First-principles data

* Co2VZn in P4/mmm, tetragonal: r2SCAN-L density of states within about 0.2 eV of the Fermi energy 1.177 states/eV per atom, average electron speed at the Fermi level 1.682 10⁵ m/s
* IrMg8Zn2 in Imm2, orthorhombic: r2SCAN meta-GGA ⟨V_Bader⟩(Mg) 8.1 Å3, ⟨V_Bader⟩(Ir) 56.6 Å3, ⟨V_Bader⟩(Zn) 45.4 Å3
* HfTi3C4 in C2/m, (31-1) surface: r2SCAN meta-GGA (remark: on (31−1), with the saddle 0.47 eV below the gas) r²SCAN barrier height E_b for dissociative chemisorption of gaseous H2O 0.00 eV
* AgCaRh in Imma, orthorhombic: r2SCAN meta-GGA ε″ (interband, 3 eV) 9.9, ε″ (interband, 5 eV) 3.9
* Sc2In3 in P4/m, (100) surface, 3.5 Å film: r2SCAN meta-GGA work function φ 3.9 eV
* LuNbS2O2 in C2: optB86b-vdW (remark: doubtful: it includes the strain energy of another functional's geometry) ΔH_f -2.3 eV per atom
* Y deposited on AlGaAs2(110): r2SCAN with HSE06 band edges (remark: this method failed a lab check: a barrier's change between two contacts on one III–V crystal; this method failed a lab check: a barrier's change between two nitrides or other such compounds on Si or Ge) Φ_Bp 1.23 eV
* AgIO2Sr2 in R-3m, rhombohedral, at the lattice parameters of Sr2AgO2Br: r2SCAN meta-GGA lowest ω_opt(Γ) (< 0 if imaginary) 59.64 1/cm
* BiNaTe2 in R-3m, rhombohedral: r2SCAN meta-GGA B_0 30 GPa
* C2NbTa in P4/nmm, tetragonal: MACE-MPA-0 (machine-learned potential) B_0 355 GPa
* Sb3ZnZr2 in P-4m2, tetragonal: r2SCAN meta-GGA absorption cross section per particle volume (C_abs/V) for a small sphere immersed in water, 400 to 700 nm 10 μm²/μm³, absorption cross section per particle volume (C_abs/V) for a small sphere immersed in water, 700 to 1350 nm 6.6 μm²/μm³
* magnesium hexafluoroarsenate (Mg(AsF6)2) in P-1, triclinic, electrons: HSE06 with spin–orbit coupling maximum PF/τ at 300 K 3.8 ×10¹⁰ W/(m K² s), maximum PF/τ at 600 K 10 ×10¹⁰ W/(m K² s), maximum PF/τ at 900 K 16 ×10¹⁰ W/(m K² s)
* Ag2BaBr8Th in P-1, triclinic: r2SCAN+rVV10 energy above hull (E_hull) 83 meV per atom, cohesive energy (E_coh) 3.76 eV per atom, density ρ 5.06 g/cm^3, formation energy with SOC -1.522 eV per atom
* F-43m CdTe(110) on Fm-3m RbI(110): r2SCAN+rVV10 with HSE06 band edges ΔE_v (CdTe relative to RbI) 1.15 eV, ΔE_c (CdTe relative to RbI) -2.17 eV
* NiPt in Pmc21, orthorhombic: r2SCAN meta-GGA calculated VBM–CBM gap 0.0 eV [expt.: Pt0.5Ni0.5 (alloy, disordered fcc, Fm-3m): band gap = 0 eV (a metal, no gap)]
* Ga2MgNb in P4/mmm, tetragonal: r2SCAN meta-GGA B_0 109 GPa
* chalcopyrite zinc tin antimonide, carbon-on-antimony substitution: r2SCAN+rVV10 with HSE06 band edges (0/-) thermodynamic transition level above the valence band edge 0.02 eV, (0/-) thermodynamic transition level below the conduction band edge 0.56 eV
* Ag2ScAlO4 in P-3m1: r2SCAN meta-GGA pressure derivative of the band gap 11.5 meV/GPa, calculated V(dE_g/dV) -1.68 eV, calculated change in the smallest direct energy gap per unit volumetric strain -3.80 eV, K 146 GPa
* AsNiP2Si in Cm, monoclinic: r2SCAN meta-GGA bare Drude plasma energy 4.35 eV, minimum principal-axis bare plasma energy ħω_p,min 3.56 eV, lowest plasmon frequency 19.65 eV, opaque-surface solar absorptance α_sol 52 %, light transmittance τ_v of a 10 nm layer 26 %, width of the hyperbolic region 0.00 eV
* B2Co3Dy in P6/mmm, hexagonal: PBEsol+SOC largest atomic spin magnetic moment 4.687 μB, largest absolute orbital contribution to an atom's magnetic moment 2.534 μB
* P4Pd4Sc3 in Immm, orthorhombic: r2SCAN meta-GGA absorption cross section per particle volume (C_abs/V) for a small sphere immersed in water, 400 to 700 nm 13 μm²/μm³, absorption cross section per particle volume (C_abs/V) for a small sphere immersed in water, 700 to 1350 nm 5.5 μm²/μm³
* Ca4Nb2O9 in P-3c1: r2SCAN meta-GGA (remark: without LO-TO splitting) highest phonon wavenumber at q = 0 (without LO–TO splitting) 763 1/cm
* U3Ir3Sb4 in I-43d: r2SCAN meta-GGA per-atom electron population of the occupied Sb(5s) states 1.5, E_F-referenced center of mass of the occupied Sb 5s partial DOS -9.75 eV, per-atom electron population of the occupied Sb(5p) states 3.2, E_F-referenced center of mass of the occupied Sb 5p partial DOS -3.31 eV
* Ca2GaPt2 in C2/c, monoclinic: r2SCAN+rVV10 total magnetic moment per atom 0.0 μB/atom
* Pb3HgBr6 in P21/m: r2SCAN+rVV10 cell volume per atom 33 Å³ per atom
* Mn4O10Si in P42/m, tetragonal: r2SCAN+U B_0 263 GPa
* Ge3Ni2O8 in C2/m, monoclinic: r2SCAN+U and HSE06 low-frequency dielectric constant 10
* Ag2MgS4Sn in I-4, tetragonal: r2SCAN meta-GGA wavenumber of the highest-lying longitudinal polar phonon 384 1/cm
* Gd2GeI2 in P-3m1: HSE06 hybrid DFT calculated VBM–CBM gap 0.5 eV
* stannite copper iron tin sulfide: r2SCAN meta-GGA electric field gradient V_zz at Sn 1.19 ×10²¹ V/m², electric field gradient asymmetry η at the tin nucleus 0.11, electric field gradient V_zz at S 10.5 ×10²¹ V/m², electric field gradient asymmetry η at the sulfur nucleus 0.00, magnitude of C_Q(S) 17.6 MHz, maximum sulfur nuclear quadrupole resonance (NQR) frequency 8.82 MHz
* Ir2PtSn3Y3 in P-62m, hexagonal: r2SCAN meta-GGA electric field gradient V_zz at Y 4.18 ×10²¹ V/m², electric field gradient asymmetry η at the yttrium nucleus 0.59, electric field gradient V_zz at Sn -10.4 ×10²¹ V/m², electric field gradient asymmetry η at the tin nucleus 0.12
* CeCr2O8Tl in C2/m, monoclinic: r2SCAN+U electron effective mass along [010] 1.8 m0, effective mass of electrons normal to the (100) plane 2.4 m0, electron effective mass along the c axis 7.0 m0